With HSE06, we obtain for As5Ba8H (I-4, No. 82) a calculated E_g of 1.8 eV.
With HSE06, we obtain for a Cr3Rh4(001) slab (C2/m, No. 12) (film thickness 11.6 Å) a calculated E_g of 0.0 eV.
With r2SCAN, we obtain for the 99Ru Mössbauer spectrum of AsMg2Ru2 (P4/mbm, No. 127) a Ru IS vs. Ru metal of -0.39 mm/s, an e²qQ for Ru of -0.14 mm/s, a ruthenium electric field gradient (V_zz) of -1.77 ×10²¹ V/m² and a η_Q(Ru) of 0.41.
With r2SCAN, we obtain for B6Mg2Mn (Pbam, No. 55) a G of 160 GPa, an E of 369 GPa, a Poisson's ratio (μ) of 0.15, a volumetric mass density of 3.47 g/cm^3, an inverse volume compressibility of 174 GPa and a Ranganathan–Ostoja-Starzewski anisotropy index of 0.46.